First-principles data

| Formula | Space group | Method | Result |
|---|---|---|---|
| NbRhPt | Cmcm | r2SCAN | energy above hull 35 meV/atom; cohesive energy 6.49 eV/atom; states at Fermi level 0.72 per eV per atom; unenhanced Sommerfeld coefficient 5.07 mJ/(mol K²); density 13.95 g/cm³; formation energy with spin-orbit coupling -0.631 eV/atom |
| NbV2Ga | P4/mmm | r2SCAN | energy above hull 85 meV/atom; cohesive energy 4.86 eV/atom; states at Fermi level 0.52 per eV per atom; unenhanced Sommerfeld coefficient 4.92 mJ/(mol K²); density 7.17 g/cm³ |
| NiPd3Sn2 | Ibam | r2SCAN | energy above hull 61 meV/atom; cohesive energy 4.29 eV/atom; states at Fermi level 0.21 per eV per atom; unenhanced Sommerfeld coefficient 3.00 mJ/(mol K²); density 10.16 g/cm³; formation energy with spin-orbit coupling -0.375 eV/atom |
| Mg3AgAu2 | P4/mmm | r2SCAN | energy above hull 11 meV/atom; cohesive energy 2.96 eV/atom; states at Fermi level 0.28 per eV per atom; unenhanced Sommerfeld coefficient 3.90 mJ/(mol K²); density 9.01 g/cm³; formation energy with spin-orbit coupling -0.488 eV/atom |
| GaSnSe3 | Cmc21 | r2SCAN+rVV10 | energy above hull 66 meV/atom; cohesive energy 3.43 eV/atom; states at Fermi level 0.25 per eV per atom; unenhanced Sommerfeld coefficient 2.95 mJ/(mol K²); density 5.35 g/cm³; formation energy with spin-orbit coupling -0.509 eV/atom |
| CaY3S4 | Pmmm | r2SCAN | energy above hull 9 meV/atom; cohesive energy 5.59 eV/atom; states at Fermi level 0.35 per eV per atom; unenhanced Sommerfeld coefficient 6.72 mJ/(mol K²); density 4.21 g/cm³ |
| Rh2HfIn | I4/mmm | r2SCAN | energy above hull 0.0 meV/atom; cohesive energy 5.78 eV/atom; states at Fermi level 0.28 per eV per atom; unenhanced Sommerfeld coefficient 2.64 mJ/(mol K²); density 12.46 g/cm³; formation energy with spin-orbit coupling -0.874 eV/atom |
| SrCo2As2 | I4/mmm | r2SCAN | energy above hull 0.0 meV/atom; cohesive energy 4.01 eV/atom; states at Fermi level 0.51 per eV per atom; unenhanced Sommerfeld coefficient 6.05 mJ/(mol K²); density 6.47 g/cm³ |
| CaFe4Ge6 | I-42m | r2SCAN | energy above hull 132 meV/atom; cohesive energy 4.06 eV/atom; states at Fermi level 0.40 per eV per atom; unenhanced Sommerfeld coefficient 10.3 mJ/(mol K²); density 6.70 g/cm³ |
| Ca5Au3 | I4/mcm | r2SCAN | energy above hull 0.0 meV/atom; cohesive energy 3.30 eV/atom; states at Fermi level 0.56 per eV per atom; unenhanced Sommerfeld coefficient 10.56 mJ/(mol K²); density 5.92 g/cm³; formation energy with spin-orbit coupling -0.725 eV/atom |
| Ti2NbS6 | C2/m | r2SCAN+rVV10 | energy above hull 25 meV/atom; cohesive energy 5.29 eV/atom; states at Fermi level 0.34 per eV per atom; unenhanced Sommerfeld coefficient 7.29 mJ/(mol K²); density 3.54 g/cm³ |
| Sr3Pd4Ge4 | I-43m | r2SCAN | energy above hull 80 meV/atom; cohesive energy 4.09 eV/atom; states at Fermi level 0.57 per eV per atom; unenhanced Sommerfeld coefficient 14.7 mJ/(mol K²); density 6.72 g/cm³ |
| Ca2Ir4Ga3Sn | P-4m2 | r2SCAN | energy above hull 28 meV/atom; cohesive energy 5.05 eV/atom; states at Fermi level 0.40 per eV per atom; unenhanced Sommerfeld coefficient 9.3 mJ/(mol K²); density 10.28 g/cm³; formation energy with spin-orbit coupling -0.580 eV/atom |
| Y6BiTe5 | C2/m | r2SCAN+rVV10 | energy above hull 25 meV/atom; cohesive energy 4.91 eV/atom; states at Fermi level 0.51 per eV per atom; unenhanced Sommerfeld coefficient 14.5 mJ/(mol K²); density 6.52 g/cm³; formation energy with spin-orbit coupling -1.473 eV/atom |
| Ta11Ru | Immm | r2SCAN | energy above hull 17 meV/atom; cohesive energy 7.92 eV/atom; states at Fermi level 0.98 per eV per atom; unenhanced Sommerfeld coefficient 27.7 mJ/(mol K²); density 16.46 g/cm³; formation energy with spin-orbit coupling -0.105 eV/atom |
| Hf6ZrTi | Amm2 | r2SCAN | energy above hull 33 meV/atom; cohesive energy 6.04 eV/atom; states at Fermi level 0.68 per eV per atom; unenhanced Sommerfeld coefficient 12.72 mJ/(mol K²); density 11.47 g/cm³; formation energy with spin-orbit coupling 0.022 eV/atom |
| MgPt4In3 | I4/mmm | r2SCAN | energy above hull 90 meV/atom; cohesive energy 4.56 eV/atom; states at Fermi level 0.28 per eV per atom; unenhanced Sommerfeld coefficient 5.28 mJ/(mol K²); density 13.85 g/cm³; formation energy with spin-orbit coupling -0.563 eV/atom |
| BiWO2 | R-3m | r2SCAN+U | energy above hull 305 meV/atom; states at Fermi level 0.13 per eV per atom; unenhanced Sommerfeld coefficient 1.16 mJ/(mol K²); density 10.72 g/cm³; states at Fermi level with spin-orbit coupling 0.17 per eV per atom |
| Ni6GaAs | P4/mmm | r2SCAN | energy above hull 27 meV/atom; cohesive energy 4.43 eV/atom; states at Fermi level 0.55 per eV per atom; unenhanced Sommerfeld coefficient 10.32 mJ/(mol K²); density 9.31 g/cm³ |
| V6IrAl | Pm-3 | r2SCAN | energy above hull 30 meV/atom; cohesive energy 5.23 eV/atom; states at Fermi level 0.86 per eV per atom; unenhanced Sommerfeld coefficient 16.24 mJ/(mol K²); density 8.08 g/cm³; formation energy with spin-orbit coupling -0.396 eV/atom |
| Ba3Pt | Cmcm | r2SCAN+rVV10 | energy above hull 63 meV/atom; cohesive energy 3.67 eV/atom; states at Fermi level 0.61 per eV per atom; unenhanced Sommerfeld coefficient 5.80 mJ/(mol K²); density 5.80 g/cm³; formation energy with spin-orbit coupling -0.445 eV/atom |
| Zr4AuAlN2 | P-6m2 | r2SCAN | energy above hull 98 meV/atom; cohesive energy 6.12 eV/atom; states at Fermi level 0.41 per eV per atom; unenhanced Sommerfeld coefficient 7.76 mJ/(mol K²); density 7.78 g/cm³; formation energy with spin-orbit coupling -1.212 eV/atom |
| Ti4GeTe8 | R3m | r2SCAN+rVV10 | energy above hull 69 meV/atom; cohesive energy 4.06 eV/atom; states at Fermi level 0.39 per eV per atom; unenhanced Sommerfeld coefficient 11.8 mJ/(mol K²); density 5.97 g/cm³; formation energy with spin-orbit coupling -0.691 eV/atom |
| BaRh2Si | Pmmn | r2SCAN | energy above hull 57 meV/atom; cohesive energy 5.06 eV/atom; states at Fermi level 0.35 per eV per atom; unenhanced Sommerfeld coefficient 3.28 mJ/(mol K²); density 7.34 g/cm³ |